Simulation summary

[r2SCAN + SOC] α-MoSi2 (I4/mmm), electrons (remark: The undoped crystal's own electrons and holes change the coefficient by 10 μV/K or more up to 10²¹ per cm³ at 300 K, up to 10²¹ at 600 K and up to 10²¹ at 900 K, and the second set's often at heavier doping and lower temperature too. Those values hang on the overlap, and on giving electrons and holes the same relaxation time. HSE06 gives these bands no gap): S at carrier concentration 1e+18 cm⁻³ and T = 300 K = 0 uV/K, S at carrier concentration 1e+19 cm⁻³ and T = 300 K = 0 uV/K, S at carrier concentration 1e+20 cm⁻³ and T = 300 K = 0 uV/K, S at carrier concentration 1e+21 cm⁻³ and T = 300 K = -1 uV/K
[r2SCAN meta-GGA] Ag2(NH3)(N5)2 (P2_1/c, no. 14): enthalpy of formation = 0.29 eV/atom
[r2SCAN meta-GGA] Ir2Pd (P-3m1): crystallographic density D_x = 18.88 g/cm³, formation energy with respect to competing phases = 75 meV per atom, cohesive energy E_c = 6.04 eV/atom, DOS(E_F) = 1.20 per eV per atom
[r2SCAN + SOC] Cu2MgSiTe3S (Cm), electrons: S at carrier concentration 1e+18 cm⁻³ and T = 900 K = -610 uV/K, S at carrier concentration 1e+19 cm⁻³ and T = 900 K = -423 uV/K, S at carrier concentration 1e+20 cm⁻³ and T = 900 K = -243 uV/K, S at carrier concentration 1e+21 cm⁻³ and T = 900 K = -120 uV/K
[r2SCAN with HSE06 band edges] LiGeBO4 (I-4, no. 82), Be at the B position (remark: further charges may be stable): transition level ε(−1/0) measured from the VBM = 1.70 eV, transition level ε(−1/0) measured down from the CBM = 5.09 eV
[r2SCAN meta-GGA] NbPdSi (Pnma, no. 62): ρλ along the worst axis = 21.7 ×10⁻¹⁶ Ω m²
[HSE06 hybrid DFT] La2NiN3 (Immm, no. 71): size of the largest magnetic moment inside any nitrogen atomic sphere = 0.50 Bohr magnetons
[r2SCAN meta-GGA] Cu5Ag (Pmmm, no. 47): nearest-neighbour Cu–Cu distance = 2.50 Å, nearest-neighbour Ag–Ag distance = 2.65 Å
[r2SCAN+rVV10] RbAuTe4 (C2/c, no. 15): nearest-neighbour bond length d(Au–Te) = 2.65 Å, nearest-neighbour bond length d(Rb–Te) = 3.64 Å
[r2SCAN, of the electrons alone, at long wavelengths] Mg3ZnTe4 (I-42m, no. 121): optical refractive index = 2.355, n_max − n_min = 0.001
[r2SCAN meta-GGA] Ba2SnOF6 (Cc, no. 9): bulk-to-shear modulus ratio = 2.23, speed of sound (longitudinal) = 4.23 km s⁻¹, shear wave velocity = 2.24 km s⁻¹, v_m = 2.51 km s⁻¹, Debye temperature (Θ_D) = 296 K, amorphous limit of the lattice thermal conductivity = 0.76 W m⁻¹ K⁻¹
[HSE06+D3(BJ)] ZrTi2SSe5 (P3m1): volume = 21.0 A^3/atom
[HSE06 hybrid DFT] Ba3NF3 (P2_1/m, no. 11), (100) surface plane, top layer F, then Ba, from the bulk band edges: surface EA = 0.45 eV
[r2SCAN+rVV10] Cu6TaNbTe8 (P-4m2, no. 115): nearest-neighbour bond length d(Cu–Te) = 2.59 Å, nearest-neighbour bond length d(Nb–Te) = 2.65 Å, nearest-neighbour bond length d(Ta–Te) = 2.65 Å
[r2SCAN+rVV10 shifted to the HSE06 gap] MgZnTe2 (Pmn2_1, no. 31): calculated energy difference ΔE (absorption onset minus band gap) = 0.06 eV, direct absorption onset at α = 10 μm⁻¹ = 3.47 eV, direct absorption coefficient at 589 nm = 0.00 per μm, ideal solar cell efficiency for a 0.5 μm thick absorber with direct absorption only = 7.8 %
[r2SCAN meta-GGA] TiV2Pt (Ama2, no. 40): electric field gradient V_zz at Ti = 2.80 ×10²¹ V/m², Ti-site field-gradient asymmetry parameter = 0.22, Ti NQCC (absolute value) = 16.7 MHz, highest zero-field quadrupole resonance frequency of the Ti nuclei = 3.56 MHz
[r2SCAN+U] Li5Fe7O3F13 (P1): volume = 11.4 A^3/atom
[r2SCAN with HSE06 band edges] Pb2B2O5 (P1, no. 1), Bi at the Pb position, site 1a at 0.75 0.49 0.17 (remark: further charges may be stable): zero-phonon line energy E_ZPL for capture of a hole by the defect with charge 0 = 2.91 eV, Franck–Condon shift for hole capture at charge 0 = 1.38 eV, mean phonon energy ħω for hole capture at q = 0 = 40 meV, classical hole capture barrier (q = 0) = 0.43 eV, PL peak position for radiative hole capture by the 0 charge state = 1.54 eV, emission bandwidth at room temperature for hole capture by a center of charge 0 = 0.69 eV
[HSE06 hybrid DFT] Ca2OBrF (C2/m): calculated E_gap = 5.16 eV
[r2SCAN with HSE06 band edges] CoBO3 (R-3c, no. 167), H at an interstitial site, in equilibrium with the phases into which the crystal would decompose: energy of formation for net charge +1 with the electron chemical potential at the VBM = -0.17 eV
[r2SCAN meta-GGA] BaTm2O4 (Pnma): Bader volume averaged over Ba sites = 21.8 Å³, Bader volume averaged over Tm sites = 12.4 Å³, Bader volume averaged over O sites = 14.4 Å³
[r2SCAN meta-GGA] YRh2B2C (I4/mmm, no. 139) (remark: metallic, and in good metals electrons carry most of the heat): electronic thermal conductivity LσT at room temperature (Wiedemann–Franz) = 40 W m⁻¹ K⁻¹, bulk-to-shear modulus ratio = 3.82, speed of sound (longitudinal) = 6.23 km s⁻¹, shear wave velocity = 2.75 km s⁻¹, v_m = 3.10 km s⁻¹, Debye temperature (Θ_D) = 400 K, amorphous limit of the lattice thermal conductivity = 1.2 W m⁻¹ K⁻¹
[r2SCAN meta-GGA] chalcopyrite CuInS2: mean linear expansion coefficient α at 1000 K = 10.2 ×10⁻⁶ K⁻¹, mean linear expansion coefficient α at 1300 K = 10.2 ×10⁻⁶ K⁻¹
[MS1] BaPdLiGa (R3m, no. 160), on the lattice of BaPdCuGa: density of states N(E) averaged over approximately E_F ± 0.2 eV = 0.706 states/eV per atom, ⟨v_F⟩ = 3.534 10⁵ m/s